Calculated properties

We ran r²SCAN on Ti3MoRe in R3m, no. 160 and found that its mass per unit volume is 8.94 g/cm^3, its decomposition energy (negative if stable) is -27 meV atom⁻¹, its atomization energy per atom is 5.71 eV atom⁻¹ and its electronic density of states at the Fermi level N(EF) is 0.99 per eV per atom.
We ran r²SCAN on SrEu4O5 in I4/m, no. 87 and found that its mass per unit volume is 7.89 g/cm^3, its decomposition energy (negative if stable) is 13 meV atom⁻¹, its atomization energy per atom is 5.48 eV atom⁻¹ and its electronic density of states at the Fermi level N(EF) is 0.41 per eV per atom.
When RbAuSe in Pmma, no. 51 is calculated with r2SCAN+rVV10, the mass per unit volume is 6.43 g/cm^3, the decomposition energy (negative if stable) is 5 meV atom⁻¹ and the atomization energy per atom is 3.26 eV atom⁻¹.
When CoZnGa2 in P4_2/mnm, no. 136 is calculated with r2SCAN+rVV10, the mass per unit volume is 7.36 g/cm^3, the atomization energy per atom is 3.36 eV atom⁻¹ and the electronic density of states at the Fermi level N(EF) is 0.233 per eV per atom.
When GaGeSbTe4 in I-4, no. 82 is calculated with r2SCAN+rVV10, the mass per unit volume is 5.83 g/cm^3, the decomposition energy (negative if stable) is 104 meV atom⁻¹, the atomization energy per atom is 2.94 eV atom⁻¹ and the electronic density of states at the Fermi level N(EF) is 0.08 per eV per atom.
We ran PBE on TiVCl6 in Fdd2 and found that its mass per unit volume is 2.56 g/cm^3, its decomposition energy (negative if stable) is 6 meV atom⁻¹ and its atomization energy per atom is 3.90 eV atom⁻¹.
We ran r²SCAN on Ba3SiS in Pm-3m, no. 221 and found that its mass per unit volume is 3.75 g/cm^3, its decomposition energy (negative if stable) is 354 meV atom⁻¹, its atomization energy per atom is 3.63 eV atom⁻¹ and its electronic density of states at the Fermi level N(EF) is 0.05 per eV per atom.
We ran PBEsol on rock-salt TiN and found that its mass per unit volume is 5.53 g/cm^3 and its electronic density of states at the Fermi level N(EF) is 0.40 per eV per atom. Experimentally, it has a density of 5.29 g/cm³.
When KGaGe in P-6m2 is calculated with r²SCAN, the mass per unit volume is 3.60 g/cm^3 and the atomization energy per atom is 2.81 eV atom⁻¹.
When ScNbSe4 in P2/m, no. 10 is calculated with r²SCAN, the mass per unit volume is 5.08 g/cm^3, the decomposition energy (negative if stable) is 61 meV atom⁻¹, the atomization energy per atom is 4.70 eV atom⁻¹ and the electronic density of states at the Fermi level N(EF) is 0.14 per eV per atom.
We ran r²SCAN on K3N in R-3c, no. 167 (ISPIN = 1) and found that its mass per unit volume is 1.13 g/cm^3, its atomization energy per atom is 1.36 eV atom⁻¹ and its electronic density of states at the Fermi level N(EF) is 0.598 per eV per atom.
When MgCO3 in Pnma, no. 62 is calculated with PBE, the mass per unit volume is 2.81 g/cm^3, the decomposition energy (negative if stable) is 35 meV atom⁻¹ and the atomization energy per atom is 5.74 eV atom⁻¹. In experiments on MgCO3 (R-3c), the cohesive energy is 2725 kJ/mol (standard enthalpy of atomisation). In experiments on MgCO3 (trigonal, R-3c), the density is 2958 kg/m³ (298 K).
We ran r2SCAN+rVV10 on double perovskite Ba2YSbO6 in Fm-3m, no. 225 and found that its mass per unit volume is 6.50 g/cm^3, its decomposition energy (negative if stable) is -122 meV atom⁻¹ and its atomization energy per atom is 5.90 eV atom⁻¹.
When B1 LaTe is calculated with PBEsol, the mass per unit volume is 6.784 g/cm^3, the average nearest-neighbour interatomic distance is 3.195 Å, the a-axis length is 6.390 Å and the avg. NN distance at the La site (6 neighbors) is 3.195 Å. When it is measured, the density is 6.68 g/cm³ (cubic, theoretical density) and a = 6.429 Å (NaCl type).
When YFeCo in Imma, no. 74 is calculated with r²SCAN, the mass per unit volume is 7.00 g/cm^3, the decomposition energy (negative if stable) is 72 meV atom⁻¹, the atomization energy per atom is 4.58 eV atom⁻¹ and the electronic density of states at the Fermi level N(EF) is 0.51 per eV per atom.
When NaCl-type CsI is calculated with PBEsol, the mass per unit volume is 3.860 g/cm^3, the average nearest-neighbour interatomic distance is 3.823 Å, the a-axis length is 7.646 Å and the avg. NN distance at the I site (6 neighbors) is 3.823 Å. Experimentally, it has a = 7.66 Å (β, rock-salt). Experimentally, CsI (Pm-3m) has a density of 4.53 g/cm³.
When LiTe2Cl3 in C2/m is calculated with r2SCAN+D4, the mass per unit volume is 3.49 g/cm^3 and the decomposition energy (negative if stable) is 87 meV atom⁻¹.
We ran r2SCAN+rVV10 on Y8C3I9 in C2/m, no. 12 and found that its mass per unit volume is 5.38 g/cm^3, its decomposition energy (negative if stable) is 39 meV atom⁻¹, its atomization energy per atom is 4.79 eV atom⁻¹ and its electronic density of states at the Fermi level N(EF) is 0.27 per eV per atom.
We ran r²SCAN on chalcopyrite ZnSnP2 in I-42d and found that its mass per unit volume is 4.52 g/cm^3, its decomposition energy (negative if stable) is -26 meV atom⁻¹ and its atomization energy per atom is 3.15 eV atom⁻¹. Experiment gives it a density of 4.53 g/cm³ (chalcopyrite, from lattice constants).
When KTiO(BO3) in P3, no. 143 is calculated with PBE, the mass per unit volume is 2.79 g/cm^3, the decomposition energy (negative if stable) is 42 meV atom⁻¹ and the atomization energy per atom is 6.16 eV atom⁻¹.
When Sr2BN2(N3) in R-3m, no. 166 is calculated with r2SCAN+rVV10, the mass per unit volume is 2.97 g/cm^3, the decomposition energy (negative if stable) is 58 meV atom⁻¹ and the atomization energy per atom is 5.11 eV atom⁻¹.
We ran r²SCAN on MgNiCu4 in Cmmm, no. 65 and found that its mass per unit volume is 7.73 g/cm^3, its atomization energy per atom is 3.68 eV atom⁻¹ and its electronic density of states at the Fermi level N(EF) is 0.323 per eV per atom.
When Sm3Er3Tl2 in Im-3m, no. 229 is calculated with r²SCAN, the mass per unit volume is 9.86 g/cm^3, the decomposition energy (negative if stable) is 52 meV atom⁻¹ and the electronic density of states at the Fermi level N(EF) is 0.60 per eV per atom.
When KGaGeS4 in Ama2, no. 40 is calculated with r²SCAN, the mass per unit volume is 2.74 g/cm^3, the decomposition energy (negative if stable) is -35 meV atom⁻¹ and the atomization energy per atom is 3.67 eV atom⁻¹.
When TiV2Sn in Fm-3m, no. 225 is calculated with r²SCAN, the mass per unit volume is 6.68 g/cm^3, the decomposition energy (negative if stable) is -106 meV atom⁻¹ and the atomization energy per atom is 4.64 eV atom⁻¹.
When Na7Co3Al4O14 in C2/m, no. 12 is calculated with r2SCAN+rVV10, the mass per unit volume is 4.29 g/cm^3, the decomposition energy (negative if stable) is 3 meV atom⁻¹ and the atomization energy per atom is 5.10 eV atom⁻¹.
When KHgPb in P6_3/mmc, no. 194 is calculated with r²SCAN, the mass per unit volume is 7.69 g/cm^3, the atomization energy per atom is 1.58 eV atom⁻¹ and the electronic density of states at the Fermi level N(EF) is 0.454 per eV per atom.
We ran PBEsol on MgPtGe in Pnma, no. 62 and found that its mass per unit volume is 8.79 g/cm^3 and its electronic density of states at the Fermi level N(EF) is 0.39 per eV per atom.
When Li7MgN3 in R-3m, no. 166 is calculated with r²SCAN, the mass per unit volume is 1.93 g/cm^3, the decomposition energy (negative if stable) is 13 meV atom⁻¹ and the atomization energy per atom is 2.99 eV atom⁻¹.
When RbFeBrCl2 in Ibam, no. 72 is calculated with r²SCAN, the mass per unit volume is 3.75 g/cm^3 and the atomization energy per atom is 3.34 eV atom⁻¹.
We ran r2SCAN+U on Cs4Tl3Fe2F11 in I4/mmm and found that its mass per unit volume is 5.91 g/cm^3 and its decomposition energy (negative if stable) is 51 meV atom⁻¹.
When WMo4B3 in I4/mcm, no. 140 is calculated with PBE, the mass per unit volume is 10.46 g/cm^3, the decomposition energy (negative if stable) is 45 meV atom⁻¹, the atomization energy per atom is 6.89 eV atom⁻¹ and the electronic density of states at the Fermi level N(EF) is 0.50 per eV per atom.